DFT results

TmAl2 (Fd-3m) was studied in DFT-r2SCAN, where its field gradient Vzz (Tm) equals 0.00 ×10²¹ V/m², its field gradient Vzz (Al) equals 0.98 ×10²¹ V/m², its field gradient's asymmetry (Al) equals 0.00, its quadrupole coupling size (Al) equals 3.49 MHz and its highest NQR line (Al) equals 1.05 MHz.
SrIrO₃ (#167) was studied in DFT-r2SCAN, where its field gradient Vzz (Sr) equals 5.32 ×10²¹ V/m², its field gradient's asymmetry (Sr) equals 0.04, its quadrupole coupling size (Sr) equals 39.2 MHz, its highest NQR line (Sr) equals 6.54 MHz, its field gradient Vzz (O) equals 13.3 ×10²¹ V/m² and its field gradient's asymmetry (O) equals 0.08.
Ca(H2SO4)2(HSO4)2 (P-1) was studied in r2SCAN+rVV10, where its field gradient Vzz (Ca) equals 1.81 ×10²¹ V/m², its field gradient's asymmetry (Ca) equals 0.03, its quadrupole coupling size (Ca) equals 1.79 MHz and its highest NQR line (Ca) equals 0.382 MHz.
K₃NaMg₂F₉ (#164) was studied in DFT-r2SCAN, where its field gradient Vzz (Na) equals -0.39 ×10²¹ V/m², its field gradient's asymmetry (Na) equals 0.00, its quadrupole coupling size (Na) equals 0.969 MHz, its highest NQR line (Na) equals 0.485 MHz and its field gradient Vzz (Mg) equals 0.00 ×10²¹ V/m².
ScGa₆Al (#123) was studied in DFT-r2SCAN, where its field gradient Vzz (Sc) equals 0.06 ×10²¹ V/m², its field gradient's asymmetry (Sc) equals 0.00, its quadrupole coupling size (Sc) equals 0.336 MHz, its highest NQR line (Sc) equals 0.072 MHz, its field gradient Vzz (Al) equals -1.27 ×10²¹ V/m² and its field gradient's asymmetry (Al) equals 0.00.
Li₂NiMnTi₂O₈ (#12) was studied in r2SCAN+U, where its field gradient Vzz (Li) equals 0.033 ×10²¹ V/m², its field gradient's asymmetry (Li) equals 0.84, its quadrupole coupling size (Li) equals 0.032 MHz, its highest NQR line (Li) equals 0.018 MHz, its field gradient Vzz (Ni) equals -0.54 ×10²¹ V/m² and its field gradient's asymmetry (Ni) equals 0.35.
TlPdTeO₆ (#163) was studied in DFT-r2SCAN, where its field gradient Vzz (Tl) equals -5.87 ×10²¹ V/m², its field gradient's asymmetry (Tl) equals 0.00, its field gradient Vzz (Te) equals 3.37 ×10²¹ V/m², its field gradient's asymmetry (Te) equals 0.00, its field gradient Vzz (O) equals -14.3 ×10²¹ V/m² and its field gradient's asymmetry (O) equals 0.18.
Within DFT-r2SCAN, TiPtGa2 (Cmcm) is found to have a field gradient Vzz (Ti) of 1.46 ×10²¹ V/m², a field gradient's asymmetry (Ti) of 0.08, a quadrupole coupling size (Ti) of 8.73 MHz, a highest NQR line (Ti) of 1.87 MHz, a field gradient Vzz (Ga) of 2.60 ×10²¹ V/m² and a field gradient's asymmetry (Ga) of 0.73.
Within DFT-r2SCAN, La₃PdGa₁₀ (#47) is found to have a field gradient Vzz (Pd) of 1.13 ×10²¹ V/m², a field gradient's asymmetry (Pd) of 0.52, a quadrupole coupling size (Pd) of 18.0 MHz and a highest NQR line (Pd) of 5.15 MHz.
Li2PdI6 (P-31m) was studied in r2SCAN+rVV10, where its field gradient Vzz (Li) equals 0.005 ×10²¹ V/m², its field gradient's asymmetry (Li) equals 0.00, its quadrupole coupling size (Li) equals 0.0050 MHz, its highest NQR line (Li) equals 0.0025 MHz, its field gradient Vzz (I) equals 76.6 ×10²¹ V/m² and its field gradient's asymmetry (I) equals 0.12.
Within r2SCAN+rVV10, Sr₄Rh (#64) is found to have a field gradient Vzz (Rh) of 2.47 ×10²¹ V/m² and a field gradient's asymmetry (Rh) of 0.06.
Ba₂Pd₄Zn₃Sn (#115) was studied in DFT-r2SCAN, where its field gradient Vzz (Ba) equals 2.47 ×10²¹ V/m², its field gradient's asymmetry (Ba) equals 0.74, its quadrupole coupling size (Ba) equals 14.1 MHz, its highest NQR line (Ba) equals 7.65 MHz, its field gradient Vzz (Sn) equals -9.02 ×10²¹ V/m² and its field gradient's asymmetry (Sn) equals 0.00.
La₂Ru₂Cu (#15) was studied in DFT-r2SCAN, where its field gradient Vzz (La) equals 12.6 ×10²¹ V/m², its field gradient's asymmetry (La) equals 0.63, its quadrupole coupling size (La) equals 62.8 MHz, its highest NQR line (La) equals 12.9 MHz, its field gradient Vzz (Ru) equals 6.28 ×10²¹ V/m² and its field gradient's asymmetry (Ru) equals 0.46.
Within DFT-r2SCAN, BaMgZnGa (#160) is found to have a field gradient Vzz (Ba) of -8.71 ×10²¹ V/m², a field gradient's asymmetry (Ba) of 0.00, a quadrupole coupling size (Ba) of 49.7 MHz, a highest NQR line (Ba) of 24.9 MHz, a field gradient Vzz (Mg) of 1.90 ×10²¹ V/m² and a field gradient's asymmetry (Mg) of 0.00.
Within DFT-r2SCAN, K₂ScIO₆ (#166) is found to have a field gradient Vzz (Sc) of 0.066 ×10²¹ V/m², a field gradient's asymmetry (Sc) of 0.00, a quadrupole coupling size (Sc) of 0.350 MHz and a highest NQR line (Sc) of 0.075 MHz.
Within DFT-r2SCAN, LaMoO₅ (#14) is found to have a field gradient Vzz (La) of -14.1 ×10²¹ V/m², a field gradient's asymmetry (La) of 0.82, a quadrupole coupling size (La) of 70.3 MHz, a highest NQR line (La) of 14.0 MHz, a field gradient Vzz (Mo) of -6.44 ×10²¹ V/m² and a field gradient's asymmetry (Mo) of 0.71.
Within DFT-r2SCAN, TiNi₆Zn₃ (#11) is found to have a field gradient Vzz (Ti) of 0.88 ×10²¹ V/m², a field gradient's asymmetry (Ti) of 0.14, a quadrupole coupling size (Ti) of 5.26 MHz and a highest NQR line (Ti) of 1.13 MHz.
CsMg₄BiSb₂ (#123) was studied in r2SCAN+rVV10, where its field gradient Vzz (Sb) equals -1.29 ×10²¹ V/m², its field gradient's asymmetry (Sb) equals 0.00, its quadrupole coupling size (Sb) equals 17.0 MHz and its highest NQR line (Sb) equals 5.09 MHz.
In₂SnSe (#122) was studied in r2SCAN+rVV10, where its field gradient Vzz (In) equals -20.4 ×10²¹ V/m², its field gradient's asymmetry (In) equals 0.37, its quadrupole coupling size (In) equals 381 MHz, its highest NQR line (In) equals 62.8 MHz, its field gradient Vzz (Sn) equals -0.80 ×10²¹ V/m² and its field gradient's asymmetry (Sn) equals 0.00.
Within DFT-r2SCAN, Hf₂PdGe₂ (#12) is found to have a field gradient Vzz (Pd) of -2.95 ×10²¹ V/m², a field gradient's asymmetry (Pd) of 0.66, a quadrupole coupling size (Pd) of 47.1 MHz and a highest NQR line (Pd) of 13.2 MHz.
tetragonal Ba₂YCu₃O₆ was studied in DFT-r2SCAN, where its field gradient Vzz (Ba) equals 13.7 ×10²¹ V/m², its field gradient's asymmetry (Ba) equals 0.00, its quadrupole coupling size (Ba) equals 78.2 MHz, its highest NQR line (Ba) equals 39.1 MHz, its field gradient Vzz (Y) equals -2.03 ×10²¹ V/m² and its field gradient's asymmetry (Y) equals 0.00.
Within r2SCAN+U, BaHgNiF₆ (#163) is found to have a field gradient Vzz (F) of -6.19 ×10²¹ V/m² and a field gradient's asymmetry (F) of 0.51.
Within DFT-r2SCAN, Ca₂Rh₄InSn₃ (#115) is found to have a field gradient Vzz (Ca) of 0.77 ×10²¹ V/m², a field gradient's asymmetry (Ca) of 0.07, a quadrupole coupling size (Ca) of 0.762 MHz, a highest NQR line (Ca) of 0.163 MHz, a field gradient Vzz (In) of -1.83 ×10²¹ V/m² and a field gradient's asymmetry (In) of 0.00.
Within DFT-r2SCAN, Mg2Pt2Zn3 (C2/m) is found to have a field gradient Vzz (Mg) of 0.59 ×10²¹ V/m², a field gradient's asymmetry (Mg) of 0.28, a quadrupole coupling size (Mg) of 2.86 MHz and a highest NQR line (Mg) of 0.844 MHz.